Computed values

Q: What does r²SCAN+rVV10 give for CsGdMnSe₃ in Cmcm (at 300 K)?
A: The lattice contribution to the thermal conductivity parallel to a is 2.4 W/(m K), the κ_lat (b axis) is 0.69 W/(m K) and the lattice thermal conductivity along the c axis is 1.4 W/(m K).

Task: estimate the r2SCAN result for Nd₂SnS₅ in Pbam (at 300 K).
Answer: median velocity of phonons carrying heat along the worst-conducting direction 1.7 km/s and median lifetime of the phonons responsible for heat conduction along the hardest heat-flow direction 7.0 ps

Task: estimate the HSE06 result for Ba₅Bi₂O₂ in Pnma.
Answer: calculated smallest direct gap 1.49 eV and calculated SOC-corrected band gap 0.98 eV

Q: What does r²SCAN+rVV10 give for vanadium disulfide in P3?
A: The interlayer sliding barrier is 0.24 meV Å⁻² and the energy barrier for interlayer sliding at the more resistant gap if two exist is 0.25 meV Å⁻².

Q: What does r²SCAN+rVV10 give for NbMoN2 in R-3m (at 9 GPa)?
A: The electronic density of states near the Fermi level (within about 0.2 eV) is 0.646 states/eV per atom and the Fermi velocity averaged over the Fermi surface is 5.434 10⁵ m/s.

Q: What does r2SCAN give for LiSeF₅ in Cc?
A: The average electron effective mass is 3.40 mₑ.

Q: What does r2SCAN give for PtSi₂ in Pnnm?
A: The average phonon frequency of the Pt atoms is 122 1/cm and the average phonon frequency of the Si atoms is 298 1/cm.

Task: estimate the r²SCAN+D3(BJ) result for In₃GaGe₄O₁₄ in R3̄m.
Answer: average electron effective mass 0.23 mₑ

Q: What does r2SCAN give for Mg2CoNiGe2 in Ibam?
A: The electronic density of states at the Fermi level N(EF) is 0.44 per eV per atom.

Task: estimate the r²SCAN with hybrid band edges result for an amorphous Y₀.₈Al₀.₂O₁.₅/Si stack (remark: a learned potential made the glass; this method failed its lab check).
Answer: electron tunneling barrier 2.044 eV and hole tunneling barrier 2.935 eV

Task: estimate the r²SCAN+rVV10 result for Sr₂MgBi₂ in Cmc2₁ (at 600 K).
Answer: frequency at 50% cumulative lattice thermal conductivity for 100 nm grains 33 1/cm and frequency at 90% cumulative lattice thermal conductivity for 100 nm grains 74 1/cm

Task: estimate the r2SCAN result for K₂Be(SO₄)₂·2H₂O in P2₁/c.
Answer: electron effective mass at 25° from the normal to the ab plane 0.55 mₑ and effective mass of electrons in the plane perpendicular to that direction 0.58 mₑ

Task: estimate the r2SCAN result for La₂MoO₆ in P2₁/c.
Answer: Mo quadrupolar coupling magnitude 1.85 MHz and highest zero-field quadrupole resonance frequency of the Mo nuclei 0.534 MHz

Task: estimate the r2SCAN result for La₂Al₃Ge in Pmm2.
Answer: bandwidth of hyperbolic dispersion 0.00 eV and avg. Im ε_inter for λ from 800 to 2500 nm 20

Q: What does r²SCAN+U give for MnAuO₃ in P2₁/m?
A: The 44 component of the elastic stiffness tensor in Voigt notation is 51.8 GPa, the 55 component of the elastic stiffness tensor in Voigt notation is 95.0 GPa, the 66 component of the elastic stiffness tensor in Voigt notation is 32.6 GPa, the 15 component of the elastic stiffness tensor in Voigt notation is 30.4 GPa, the 25 component of the elastic stiffness tensor in Voigt notation is -13.9 GPa and the 35 component of the elastic stiffness tensor in Voigt notation is 62.0 GPa.

Task: estimate the r²SCAN with HSE06's shift result for amorphous Zn41In28Sn24W7 oxide (remark: a learned potential made the glass).
Answer: calculated optical band gap (Tauc) 2.587 eV and n at 633 nm 2.080

Q: What does r²SCAN+rVV10 give for Tl₃RhPa₂Se₆ in C2/m?
A: The electronic density of states at the Fermi level N(EF) is 0.38 per eV per atom.

Task: estimate the DD-RSH-CAM result for a vacant Na site (Vac_Na) in CsNaTiO₃ in Cmcm (remark: further charges may be stable).
Answer: acceptor ionization energy (0/-1) 2.13 eV and trap depth Ec − Et (0/-1) 5.07 eV

Task: estimate the PBEsol result for Au₅Ni₄ in C2/m.
Answer: formation energy 0.1 eV atom⁻¹

Q: What does HSE06 give for a vacancy of C next to a vacancy of Si in 3C-SiC in F-43m (remark: v_Si(+1) can rearrange into a lower defect; v_Si can rearrange into a lower defect)?
A: The binding energy (p-type limit, EF = Ev, energy released on pairing) is 1.78 eV.

Task: estimate the r2SCAN result for BaZrCu in P4/nmm (on the lattice of BaZrPt) (remark: doubtful).
Answer: unscreened plasma frequency along c 2.032 eV

Task: estimate the r²SCAN+D3(BJ) result for nickel disulfide in P6₃mc.
Answer: electronic density of states near the Fermi level (within about 0.2 eV) 0.307 states/eV per atom

Q: What does r²SCAN+rVV10 give for Fm-3m Au(100) on P42/mnm MgSb2O6(100)?
A: The shortest interatomic distance across the interface is 2.17 Å and the interfacial dipole energy is -1.35 eV.

Task: estimate the r2SCAN result for CoNi₃ in I4/mmm.
Answer: shear modulus 98.7 GPa, elastic modulus 258 GPa, Poisson's ratio σ 0.30, calculated density 9.25 g/cm3, bulk modulus (K) 220 GPa and universal anisotropic index 1.5

Task: estimate the HSE06 result for AuAsO2 in P21/m (-0.8% biaxial strain in the (001) plane).
Answer: calculated minimum direct band gap 2.762 eV

Task: estimate the r2SCAN result for SrBi₂SnO₆ in R3 (remark: elastically unstable).
Answer: 11 component of the elastic stiffness tensor in Voigt notation 117 GPa, 12 component of the elastic stiffness tensor in Voigt notation 125 GPa, 13 component of the elastic stiffness tensor in Voigt notation 38.3 GPa, 33 component of the elastic stiffness tensor in Voigt notation 85.3 GPa, 44 component of the elastic stiffness tensor in Voigt notation 19.9 GPa and 14 component of the elastic stiffness tensor in Voigt notation -6.3 GPa

Task: estimate the r2SCAN result for Ca₃InGa in Cmcm.
Answer: V/N 30 Å3/atom

Q: What does r2SCAN give for Ba2Zn4Sn3Bi in P-4m2?
A: The Vzz(Ba) is 3.25 ×10²¹ V/m², the EFG asymmetry (Ba) is 0.45, the Ba quadrupolar coupling magnitude is 18.6 MHz, the highest zero-field quadrupole resonance frequency of the Ba nuclei is 9.58 MHz, the Vzz(Bi) is -56.1 ×10²¹ V/m² and the EFG asymmetry (Bi) is 0.00.

Task: estimate the HSEsol result for GaAlBAs₃ in Imm2.
Answer: calculated minimum direct band gap 1.370 eV and direction-averaged hole mass mh (harmonic mean) 0.211 mₑ

Task: estimate the r2SCAN result for Zr₄MnNi in I422.
Answer: Vzz(Zr) -7.17 ×10²¹ V/m², EFG asymmetry (Zr) 0.71, Zr quadrupolar coupling magnitude 30.5 MHz, highest zero-field quadrupole resonance frequency of the Zr nuclei 8.47 MHz, Vzz(Mn) 2.22 ×10²¹ V/m² and EFG asymmetry (Mn) 0.86

Q: What does r²SCAN+rVV10 give for CaMgBi in I4/mmm?
A: The formation energy is -0.7 eV atom⁻¹.

Q: What does r2SCAN give for Ti2FeGa2 in I41/amd?
A: The real part of the relative permittivity at 633 nm is 2.5 and the imaginary part of the relative permittivity at 633 nm is 30.